Calculated properties

Cu2HgSnSe2S2 in C2 | r2SCAN | unit cell volume (16 atoms): 367.2 Å³
In3Ga3P5Bi in Cm | PET-OMAD-S+D3(BJ) (machine-learned potential) | unit cell volume (24 atoms): 566.7 Å³
HfGeN2O in I4mm | LDA | unit cell volume (10 atoms): 149.1 Å³
Zr2NbAg in P4/mmm | r2SCAN+D3(BJ) | unit cell volume (Z = 1): 79.54 Å³ | volume per atom: 19.88 Å³
Sn2TiGeS4Se4 in C2 | PET-OMAD-S (machine-learned potential) | unit cell volume (24 atoms): 645.1 Å³
KCu15Ga16Te32 in P-4 | HSEsol | unit cell volume (64 atoms): 1747 Å³
tungsten monoboride (WB) in Fm-3m | r2SCAN | unit cell volume: 88.24 Å³ | number of formula units Z: 4
HfMnSi in Pnma | PBE | unit cell volume (12 atoms): 180.8 Å³